Cs2SbCl6 [C2/m]; r²SCAN; ΔH_f: -1.61 eV atom⁻¹